## CaMo$_2$O$_5$(SeO$_3$)$_2$ in P$\bar{1}$
r2SCAN+rVV10 results
band-gap shift per unit pressure: -88.3 meV/GPa
computed volume deformation potential of the band gap a$_V$: 3.03 eV
computed logarithmic volume derivative of the minimum direct bandgap: 2.86 eV
hydrostatic bulk modulus: 34.3 GPa

## monticellite (CaMgSiO$_4$)
r²SCAN results
band-gap shift per unit pressure: 51.5 meV/GPa
computed volume deformation potential of the band gap a$_V$: -5.65 eV
computed logarithmic volume derivative of the minimum direct bandgap: -5.65 eV
hydrostatic bulk modulus: 110 GPa
experiment: bulk modulus 113.4 GPa (monticellite, 298 K)

## K$_{17}$Fe$_5$O$_{16}$ in Cm
r2SCAN+U results
band-gap shift per unit pressure: 76.1 meV/GPa
computed volume deformation potential of the band gap a$_V$: -3.52 eV
computed logarithmic volume derivative of the minimum direct bandgap: -3.39 eV
logarithmic volume derivative of the magnetic moment: 0.06
hydrostatic bulk modulus: 46.3 GPa

## Er$_2$Mo$_3$O$_{10}$(SeO$_3$)$_2$·H$_2$O in P2$_1$/m
r²SCAN results
remark: 4f levels left out
band-gap shift per unit pressure: -38.6 meV/GPa
computed volume deformation potential of the band gap a$_V$: 3.01 eV
computed logarithmic volume derivative of the minimum direct bandgap: 2.76 eV
hydrostatic bulk modulus: 77.9 GPa

## RhRuF$_6$ in R$\bar{3}$
r²SCAN results
band-gap shift per unit pressure: -4.3 meV/GPa
computed volume deformation potential of the band gap a$_V$: 0.25 eV
computed logarithmic volume derivative of the minimum direct bandgap: 0.19 eV
logarithmic volume derivative of the magnetic moment: 0.35
hydrostatic bulk modulus: 58.9 GPa

## Zr3PS3 in I4132
r²SCAN results
band-gap shift per unit pressure: -11.4 meV/GPa
computed volume deformation potential of the band gap a$_V$: 0.97 eV
computed logarithmic volume derivative of the minimum direct bandgap: 0.51 eV
hydrostatic bulk modulus: 85.2 GPa

## VP$_4$O$_{12}$ in P2$_1$
r2SCAN+U results
band-gap shift per unit pressure: -9.4 meV/GPa
computed volume deformation potential of the band gap a$_V$: 0.23 eV
computed logarithmic volume derivative of the minimum direct bandgap: 0.58 eV
logarithmic volume derivative of the magnetic moment: 0.21
hydrostatic bulk modulus: 24.0 GPa

## Sc2TiVO6 in R3
r2SCAN+U results
band-gap shift per unit pressure: -10.5 meV/GPa
computed volume deformation potential of the band gap a$_V$: 1.96 eV
computed logarithmic volume derivative of the minimum direct bandgap: 1.92 eV
logarithmic volume derivative of the magnetic moment: 0.27
hydrostatic bulk modulus: 186 GPa

## ReGaSi in P4/nmm
r²SCAN results
band-gap shift per unit pressure: -3.8 meV/GPa
computed volume deformation potential of the band gap a$_V$: 0.83 eV
computed logarithmic volume derivative of the minimum direct bandgap: 1.21 eV
hydrostatic bulk modulus: 221 GPa

## CsCl-type TlCl
r2SCAN+rVV10 results
band-gap shift per unit pressure: -81.6 meV/GPa
computed volume deformation potential of the band gap a$_V$: 2.60 eV
computed logarithmic volume derivative of the minimum direct bandgap: 2.60 eV
hydrostatic bulk modulus: 31.9 GPa
experiment: bulk modulus 23.5 GPa

## YZrSbO$_6$ in P$\bar{3}$1c
r²SCAN results
band-gap shift per unit pressure: 33.5 meV/GPa
computed volume deformation potential of the band gap a$_V$: -4.85 eV
computed logarithmic volume derivative of the minimum direct bandgap: -4.85 eV
hydrostatic bulk modulus: 145 GPa

## TlCr$_5$S$_8$ in C2/m
r²SCAN results
band-gap shift per unit pressure: -30.4 meV/GPa
computed volume deformation potential of the band gap a$_V$: 1.87 eV
computed logarithmic volume derivative of the minimum direct bandgap: 1.71 eV
logarithmic volume derivative of the magnetic moment: 0.32
hydrostatic bulk modulus: 61.5 GPa

## perovskite KVF3 in Pm-3m
r2SCAN+U results
band-gap shift per unit pressure: 9.5 meV/GPa
computed volume deformation potential of the band gap a$_V$: -0.71 eV
computed logarithmic volume derivative of the minimum direct bandgap: -1.30 eV
logarithmic volume derivative of the magnetic moment: 0.09
hydrostatic bulk modulus: 75.3 GPa

## monoclinic SrC$_2$
r²SCAN results
band-gap shift per unit pressure: -84.8 meV/GPa
computed volume deformation potential of the band gap a$_V$: 3.97 eV
computed logarithmic volume derivative of the minimum direct bandgap: 4.20 eV
hydrostatic bulk modulus: 46.9 GPa

## NaFe$_3$(SO$_4$)$_2$(OH)$_6$ in C2
r2SCAN+U results
band-gap shift per unit pressure: -20.5 meV/GPa
computed volume deformation potential of the band gap a$_V$: 1.14 eV
computed logarithmic volume derivative of the minimum direct bandgap: 1.15 eV
logarithmic volume derivative of the magnetic moment: 0.03
hydrostatic bulk modulus: 55.6 GPa

## CuVP$_2$S$_6$ in P1
r2SCAN+rVV10 results
band-gap shift per unit pressure: -39.4 meV/GPa
computed volume deformation potential of the band gap a$_V$: 1.14 eV
computed logarithmic volume derivative of the minimum direct bandgap: 1.09 eV
logarithmic volume derivative of the magnetic moment: 0.17
hydrostatic bulk modulus: 28.8 GPa

## BiScTeO$_6$ in P$\bar{3}$1c
r²SCAN results
band-gap shift per unit pressure: -4.1 meV/GPa
computed volume deformation potential of the band gap a$_V$: 0.55 eV
computed logarithmic volume derivative of the minimum direct bandgap: 0.55 eV
hydrostatic bulk modulus: 133 GPa

## AlMo4Se8 in F-43m
r²SCAN results
band-gap shift per unit pressure: -15.7 meV/GPa
computed volume deformation potential of the band gap a$_V$: 1.32 eV
computed logarithmic volume derivative of the minimum direct bandgap: 0.94 eV
logarithmic volume derivative of the magnetic moment: 0.59
hydrostatic bulk modulus: 83.7 GPa

## MgCo$_5$MnO$_{12}$ in P1
r2SCAN+U+rVV10 results
band-gap shift per unit pressure: -26.1 meV/GPa
computed volume deformation potential of the band gap a$_V$: 1.87 eV
logarithmic volume derivative of the magnetic moment: 0.53
hydrostatic bulk modulus: 71.8 GPa

## Ag2SnTeS2 in Imm2
r2SCAN+rVV10 results
band-gap shift per unit pressure: 16.5 meV/GPa
computed volume deformation potential of the band gap a$_V$: -0.85 eV
computed logarithmic volume derivative of the minimum direct bandgap: -0.85 eV
hydrostatic bulk modulus: 51.6 GPa

## CuGa$_2$AsSe$_2$ in Cmc2$_1$
r²SCAN results
band-gap shift per unit pressure: 57.2 meV/GPa
computed volume deformation potential of the band gap a$_V$: -3.64 eV
computed logarithmic volume derivative of the minimum direct bandgap: -2.31 eV
hydrostatic bulk modulus: 63.6 GPa

## Y$_4$C$_7$ in P2$_1$/c
r²SCAN results
band-gap shift per unit pressure: -11.7 meV/GPa
computed volume deformation potential of the band gap a$_V$: 1.38 eV
computed logarithmic volume derivative of the minimum direct bandgap: 1.42 eV
hydrostatic bulk modulus: 117 GPa

## Sr$_5$Si$_2$N$_6$ in C2/m
r²SCAN results
band-gap shift per unit pressure: 62.6 meV/GPa
computed volume deformation potential of the band gap a$_V$: -5.25 eV
hydrostatic bulk modulus: 83.9 GPa

## ZnAu$_2$F$_{12}$ in C2/c
r²SCAN results
band-gap shift per unit pressure: 10.5 meV/GPa
computed volume deformation potential of the band gap a$_V$: -0.31 eV
computed logarithmic volume derivative of the minimum direct bandgap: -0.31 eV
hydrostatic bulk modulus: 29.2 GPa

## Ca$_2$YNbO$_6$ in P2$_1$/c
r²SCAN results
band-gap shift per unit pressure: 12.5 meV/GPa
computed volume deformation potential of the band gap a$_V$: -1.89 eV
computed logarithmic volume derivative of the minimum direct bandgap: -1.74 eV
hydrostatic bulk modulus: 151 GPa

## CaMgS$_2$ in P4/mmm
r²SCAN results
band-gap shift per unit pressure: 26.5 meV/GPa
computed volume deformation potential of the band gap a$_V$: -1.81 eV
computed logarithmic volume derivative of the minimum direct bandgap: -4.39 eV
hydrostatic bulk modulus: 68.3 GPa

## C$_{16}$H$_{30}$N$_4$O$_2$S$_2$ in P$\bar{1}$
r2SCAN+rVV10 results
band-gap shift per unit pressure: -62.4 meV/GPa
computed volume deformation potential of the band gap a$_V$: 0.81 eV
computed logarithmic volume derivative of the minimum direct bandgap: 0.67 eV
hydrostatic bulk modulus: 12.9 GPa

## La$_6$RhGe$_2$S$_{14}$ in P1
r²SCAN results
band-gap shift per unit pressure: -27.4 meV/GPa
computed volume deformation potential of the band gap a$_V$: 1.72 eV
computed logarithmic volume derivative of the minimum direct bandgap: 1.15 eV
logarithmic volume derivative of the magnetic moment: 0.06
hydrostatic bulk modulus: 62.7 GPa

## beta-Li$_2$TiO$_3$ in C2/c
r²SCAN results
band-gap shift per unit pressure: -8.0 meV/GPa
computed volume deformation potential of the band gap a$_V$: 0.94 eV
computed logarithmic volume derivative of the minimum direct bandgap: 0.11 eV
hydrostatic bulk modulus: 117 GPa

## KYP$_2$O$_7$ in P2$_1$/c
r²SCAN results
band-gap shift per unit pressure: 79.4 meV/GPa
computed volume deformation potential of the band gap a$_V$: -2.62 eV
hydrostatic bulk modulus: 33.0 GPa

## CsDy(C$_2$O$_4$)(SO$_4$)·H$_2$O in P2$_1$/c
r2SCAN+rVV10 results
remark: 4f levels left out
band-gap shift per unit pressure: -36.7 meV/GPa
computed volume deformation potential of the band gap a$_V$: 1.44 eV
computed logarithmic volume derivative of the minimum direct bandgap: 1.44 eV
hydrostatic bulk modulus: 39.2 GPa

## CsBSe$_3$ in P2$_1$/c
r2SCAN+rVV10 results
band-gap shift per unit pressure: -36.2 meV/GPa
computed volume deformation potential of the band gap a$_V$: 0.60 eV
computed logarithmic volume derivative of the minimum direct bandgap: 1.67 eV
hydrostatic bulk modulus: 16.7 GPa